First-principles data

r2SCAN predicts that Ti2NbTe [P4/mmm] has an elastic constant (C11) of 221 GPa, an elastic constant (C12) of 96.2 GPa, an elastic constant (C13) of 70.5 GPa, an elastic constant (C33) of 289 GPa, an elastic constant (C44) of 57.8 GPa and an elastic constant (C66) of 70.9 GPa.
r2SCAN gives Li2Sb(CO3)(PO4) [P21/m] an energy above hull of 41 meV/atom, a cohesive energy of 5.03 eV/atom, a density of 3.10 g/cm³ and a formation energy with spin-orbit coupling of -1.980 eV/atom.
r2SCAN predicts that MgCu4Bi [F-43m] has a field gradient Vzz (Mg) of 0.00 ×10²¹ V/m², a field gradient Vzz (Cu) of -6.83 ×10²¹ V/m², a field gradient's asymmetry (Cu) of 0.00, a quadrupole coupling size (Cu) of 36.3 MHz, a highest NQR line (Cu) of 18.2 MHz and a field gradient Vzz (Bi) of 0.00 ×10²¹ V/m².
HSE06+SOC gives valence-band holes in BiMgO3 [R3] a Seebeck coefficient at 900 K (doping 1e+18 per cm³) of 783 μV/K, a Seebeck coefficient at 900 K (doping 1e+19 per cm³) of 585 μV/K, a Seebeck coefficient at 900 K (doping 1e+20 per cm³) of 387 μV/K and a Seebeck coefficient at 900 K (doping 1e+21 per cm³) of 188 μV/K.
r2SCAN+rVV10 predicts that TbAgTe2 [P-421m] has an electron mass (in the ab plane) of 0.67 m_e and an electron mass (along c) of 0.32 m_e.
Stillinger-Weber (force field) predicts that Zn2Cd3SSe4 [Imm2] (remark: without LO-TO splitting) has a highest zone-center phonon of 365 cm⁻¹.
r2SCAN+SOC predicts that Cu2MnSiTe4 [I-42m] has a magnetic anisotropy constant of 0.20 MJ/m³ and a magnetic anisotropy energy of 0.26 meV per magnetic atom.
r2SCAN predicts that K3YIn2O6 [C2/m] has a mean Bader basin volume (K) of 17.6 Å³, a mean Bader basin volume (Y) of 12.5 Å³, a mean Bader basin volume (In) of 12.4 Å³ and a mean Bader basin volume (O) of 14.9 Å³.
r2SCAN+rVV10 predicts that Pa2SnS6 [C2/c] has a bulk over shear modulus of 2.37, a longitudinal sound speed of 2.59 km/s, a transverse sound speed of 1.34 km/s, a mean sound speed of 1.51 km/s, a Debye temperature of 147 K and a minimum lattice thermal conductivity of 0.32 W/(m K).
r2SCAN+rVV10 predicts that CsPt2S3 [R-3m] has a bulk over shear modulus of 2.15, a longitudinal sound speed of 3.06 km/s, a transverse sound speed of 1.64 km/s, a mean sound speed of 1.83 km/s, a Debye temperature of 186 K and a minimum lattice thermal conductivity of 0.41 W/(m K).
HSE06 gives InCrTeO6 [P-31c] a calculated band gap of 2.96 eV.
r2SCAN+rVV10 gives Nb3O2Te4 [C2/m] a density of 6.20 g/cm³, an energy above competing phases of 120 meV/atom, a cohesive energy of 5.19 eV/atom and a states at Fermi level of 0.34 per eV per atom.
r2SCAN+rVV10 predicts that Gd2SbI2 [P-3m1] has a reflectance (450 nm) of 19 %, a reflectance (550 nm) of 32 %, a reflectance (633 nm) of 32 % and a reflectance (650 nm) of 29 %.
r2SCAN gives GaCr3N2 [Cmcm] a quadrupole coupling size (N) of 0.132 MHz and a highest NQR line (N) of 0.126 MHz.
r2SCAN gives the 193Ir Mössbauer spectrum of Ti2IrPdGa2 [P-6m2] an isomer shift against Ir metal (Ir) of 0.64 mm/s.
r2SCAN gives TcAl4 [Cm] a bulk modulus of 135 GPa.
r2SCAN gives Ni2AgAl3 [P4/mmm] a reflectance (450 nm) of 54 %, a reflectance (550 nm) of 47 %, a reflectance (633 nm) of 48 % and a reflectance (650 nm) of 47 %.
r2SCAN+U and HSE06 gives BaSr2Mn2Si4O14 [C2] an elastic constant (C11) of 182 GPa, an elastic constant (C12) of 72.4 GPa, an elastic constant (C13) of 62.1 GPa, an elastic constant (C22) of 215 GPa, an elastic constant (C23) of 62.0 GPa and an elastic constant (C33) of 175 GPa.
r2SCAN+rVV10 predicts that I4/mmm TiGa3(112) on F-43m BeS(110) (remark: this method failed a lab check: work of separation) has a work of separation of 0.793 J/m².
MACE-MPA-0 (machine-learned potential) predicts that zirconium tritelluride [P4/mmm] has a bulk modulus of 66 GPa.
r2SCAN gives N-niobia (-3.6% (001) biaxial strain, out-of-plane dimension fixed) (remark: doubtful: the cell isn't fully relaxed) an electron effective mass of 0.82 electron masses. Experimentally, unstrained Nb2O5 (phase not stated) has an electron mass of 3 m_e (density-of-states).
r2SCAN+rVV10 gives a-Si0.48Al0.32B0.2O1.74 (remark: a learned potential made the glass) a harmonic heat capacity (500 K) of 1.02 J/(g K) and a harmonic heat capacity (600 K) of 1.09 J/(g K).
HSE06+SOC predicts that electrons in CaP2 [P21/c] has a Seebeck coefficient at 300 K (doping 1e+18 per cm³) of -527 μV/K, a Seebeck coefficient at 300 K (doping 1e+19 per cm³) of -332 μV/K, a Seebeck coefficient at 300 K (doping 1e+20 per cm³) of -162 μV/K and a Seebeck coefficient at 300 K (doping 1e+21 per cm³) of -60 μV/K.
HSE06 gives Cd3HgS2Se2 [R3m] (+2.25% shear, axes [0001] and [11-20]) a calculated band gap of 0.98 eV.